{"formula": "CaPtZn", "sg": "P6_3/mmc", "xc": "r²SCAN", "wavelength of the reflectance dip [nm]": 390, "dip reflectance [%]": 45}
{"formula": "YPd2Au", "sg": "P4/mmm", "xc": "r²SCAN", "wavelength of the reflectance dip [nm]": 520, "dip reflectance [%]": 51}
{"formula": "Mg5RhCu", "sg": "Cmcm", "xc": "r²SCAN", "wavelength of the reflectance dip [nm]": 540, "dip reflectance [%]": 59}
{"formula": "Al4Si", "sg": "I4/m", "xc": "r²SCAN", "wavelength of the reflectance dip [nm]": 700, "dip reflectance [%]": 85}
{"formula": "Mg2Ag5Au", "sg": "Pbam", "xc": "r²SCAN", "wavelength of the reflectance dip [nm]": 510, "dip reflectance [%]": 66}
{"formula": "ZrTa5Nb4", "sg": "P4/mmm", "xc": "r²SCAN", "wavelength of the reflectance dip [nm]": 560, "dip reflectance [%]": 45}
{"formula": "YRu2Ga3", "sg": "Cmcm", "xc": "r²SCAN", "wavelength of the reflectance dip [nm]": 400, "dip reflectance [%]": 33}
{"formula": "La2Pd4ZnSn3", "sg": "P-4m2", "xc": "r²SCAN", "wavelength of the reflectance dip [nm]": 440, "dip reflectance [%]": 32}
{"formula": "V8MoRu2", "sg": "C2/m", "xc": "r²SCAN", "wavelength of the reflectance dip [nm]": 470, "dip reflectance [%]": 58}
{"formula": "ScPd2Cd", "sg": "Fm-3m", "xc": "r²SCAN", "wavelength of the reflectance dip [nm]": 520, "dip reflectance [%]": 35}
{"formula": "BaCuTe2S4", "sg": "I-42m", "xc": "r²SCAN", "wavelength of the reflectance dip [nm]": 400, "dip reflectance [%]": 26}
{"formula": "YZrP2", "sg": "P4/mmm", "xc": "r²SCAN", "wavelength of the reflectance dip [nm]": 620, "dip reflectance [%]": 31}
{"formula": "ordered ScIn0.5Al2.5", "sg": "Amm2", "xc": "r²SCAN", "wavelength of the reflectance dip [nm]": 520, "dip reflectance [%]": 58}
{"formula": "BaPd2InSb", "sg": "P4/nmm", "xc": "r²SCAN", "wavelength of the reflectance dip [nm]": 400, "dip reflectance [%]": 30}
{"formula": "CaMg2Ag", "sg": "Cmcm", "xc": "r²SCAN", "wavelength of the reflectance dip [nm]": 580, "dip reflectance [%]": 63}
{"formula": "NiZn3", "sg": "I4/mmm", "xc": "r²SCAN", "wavelength of the reflectance dip [nm]": 670, "dip reflectance [%]": 47}
{"formula": "Hf8Rh3Ag", "sg": "P4/mmm", "xc": "r²SCAN", "wavelength of the reflectance dip [nm]": 670, "dip reflectance [%]": 50}
{"formula": "Hf2RuRh", "sg": "Pmma", "xc": "r²SCAN", "wavelength of the reflectance dip [nm]": 450, "dip reflectance [%]": 38}
{"formula": "Sr3YAl8", "sg": "R3m", "xc": "r²SCAN", "wavelength of the reflectance dip [nm]": 570, "dip reflectance [%]": 55}
{"formula": "Y4PtSe3", "sg": "I4/mmm", "xc": "r²SCAN", "wavelength of the reflectance dip [nm]": 490, "dip reflectance [%]": 24}
{"formula": "Hf3Te2", "sg": "I4/mmm", "xc": "r2SCAN+rVV10", "wavelength of the reflectance dip [nm]": 600, "dip reflectance [%]": 34}
{"formula": "Sc3CNS", "sg": "P-3m1", "xc": "r²SCAN", "wavelength of the reflectance dip [nm]": 420, "dip reflectance [%]": 25}
{"formula": "Th2NiB10", "sg": "Pbam", "xc": "r²SCAN", "wavelength of the reflectance dip [nm]": 510, "dip reflectance [%]": 31}
{"formula": "ThCoBN", "sg": "P4/nmm", "xc": "r²SCAN", "wavelength of the reflectance dip [nm]": 490, "dip reflectance [%]": 36}